{"compound": "Li2SeO4·H2O", "space_group": "P21", "system": "holes", "method": "HSE06+SOC", "remark": "The holes are so heavy that they may hop rather than move in bands, which the calculation assumes", "Seebeck coefficient at 600 K (doping 1e+18 per cm³) [μV/K]": 866, "Seebeck coefficient at 600 K (doping 1e+19 per cm³) [μV/K]": 668, "Seebeck coefficient at 600 K (doping 1e+20 per cm³) [μV/K]": 470, "Seebeck coefficient at 600 K (doping 1e+21 per cm³) [μV/K]": 271}
{"compound": "monoclinic SbSe₂", "space_group": "C2/m", "system": "p-type transport", "method": "r2SCAN+SOC", "remark": "The undoped crystal's own electrons and holes change the coefficient by 10 μV/K or more up to 10¹⁹ per cm³ at 900 K, and the second set's often at heavier doping and lower temperature too. Those values hang on the gap, and on giving electrons and holes the same relaxation time. r2SCAN usually makes a gap too narrow. HSE06 gives these bands a gap of 1.14 eV", "Seebeck coefficient at 600 K (doping 1e+18 per cm³) [μV/K]": 702, "Seebeck coefficient at 600 K (doping 1e+19 per cm³) [μV/K]": 506, "Seebeck coefficient at 600 K (doping 1e+20 per cm³) [μV/K]": 309, "Seebeck coefficient at 600 K (doping 1e+21 per cm³) [μV/K]": 120}
{"compound": "B1 silver(I) fluoride", "system": "p-type transport", "method": "r2SCAN+SOC", "remark": "The undoped crystal's own electrons and holes change the coefficient by 10 μV/K or more up to 10²¹ per cm³ at 300 K, up to 10²¹ at 600 K and up to 10²¹ at 900 K, and the second set's often at heavier doping and lower temperature too. Those values hang on the overlap, and on giving electrons and holes the same relaxation time. r2SCAN can close a real gap. HSE06 gives these bands a gap of 1.31 eV", "Seebeck coefficient at 600 K (doping 1e+18 per cm³) [μV/K]": 22, "Seebeck coefficient at 600 K (doping 1e+19 per cm³) [μV/K]": 25, "Seebeck coefficient at 600 K (doping 1e+20 per cm³) [μV/K]": 59, "Seebeck coefficient at 600 K (doping 1e+21 per cm³) [μV/K]": 197}
{"compound": "Be2PN3", "space_group": "Cmc21", "system": "holes", "method": "r2SCAN+SOC", "Seebeck coefficient at 600 K (doping 1e+18 per cm³) [μV/K]": 666, "Seebeck coefficient at 600 K (doping 1e+19 per cm³) [μV/K]": 468, "Seebeck coefficient at 600 K (doping 1e+20 per cm³) [μV/K]": 277, "Seebeck coefficient at 600 K (doping 1e+21 per cm³) [μV/K]": 138}
{"compound": "triclinic Li₄MoO₅", "space_group": "P1̄", "system": "conduction electrons", "method": "r2SCAN+SOC", "Seebeck coefficient at 600 K (doping 1e+18 per cm³) [μV/K]": -790, "Seebeck coefficient at 600 K (doping 1e+19 per cm³) [μV/K]": -591, "Seebeck coefficient at 600 K (doping 1e+20 per cm³) [μV/K]": -393, "Seebeck coefficient at 600 K (doping 1e+21 per cm³) [μV/K]": -194}
{"compound": "monoclinic scandium(III) telluride (Sc₂Te₃)", "space_group": "C2/m", "system": "p-type transport", "method": "r2SCAN+SOC", "remark": "The undoped crystal's own electrons and holes change the coefficient by 10 μV/K or more up to 10¹⁹ per cm³ at 300 K, up to 10²⁰ at 600 K and up to 10²⁰ at 900 K, and the second set's often at heavier doping and lower temperature too. Those values, of which some even have their sign reversed, hang on the overlap, and on giving electrons and holes the same relaxation time. r2SCAN can close a real gap. HSE06 gives these bands a gap of 0.22 eV", "Seebeck coefficient at 600 K (doping 1e+18 per cm³) [μV/K]": -15, "Seebeck coefficient at 600 K (doping 1e+19 per cm³) [μV/K]": 0, "Seebeck coefficient at 600 K (doping 1e+20 per cm³) [μV/K]": 78}
{"compound": "monoclinic AgGeF₅", "space_group": "C2/c", "system": "p-type transport", "method": "HSE06+SOC", "remark": "The holes are so heavy that they may hop rather than move in bands, which the calculation assumes", "Seebeck coefficient at 600 K (doping 1e+18 per cm³) [μV/K]": 884, "Seebeck coefficient at 600 K (doping 1e+19 per cm³) [μV/K]": 686, "Seebeck coefficient at 600 K (doping 1e+20 per cm³) [μV/K]": 487, "Seebeck coefficient at 600 K (doping 1e+21 per cm³) [μV/K]": 287}
{"compound": "tetragonal silver metaborate (AgBO₂)", "space_group": "I4̄2d", "system": "p-type transport", "method": "r2SCAN+SOC", "Seebeck coefficient at 600 K (doping 1e+18 per cm³) [μV/K]": 861, "Seebeck coefficient at 600 K (doping 1e+19 per cm³) [μV/K]": 663, "Seebeck coefficient at 600 K (doping 1e+20 per cm³) [μV/K]": 465, "Seebeck coefficient at 600 K (doping 1e+21 per cm³) [μV/K]": 273}
{"compound": "monoclinic Cu₂ZrTe₃", "space_group": "C2/m", "system": "conduction electrons", "method": "r2SCAN+SOC", "remark": "The undoped crystal's own electrons and holes change the coefficient by 10 μV/K or more up to 10²⁰ per cm³ at 300 K, up to 10²⁰ at 600 K and up to 10²⁰ at 900 K, and the second set's often at heavier doping and lower temperature too. Those values hang on the overlap, and on giving electrons and holes the same relaxation time. r2SCAN can close a real gap. HSE06 gives these bands a gap of 0.19 eV", "Seebeck coefficient at 600 K (doping 1e+18 per cm³) [μV/K]": -9, "Seebeck coefficient at 600 K (doping 1e+19 per cm³) [μV/K]": -17, "Seebeck coefficient at 600 K (doping 1e+20 per cm³) [μV/K]": -79, "Seebeck coefficient at 600 K (doping 1e+21 per cm³) [μV/K]": -41}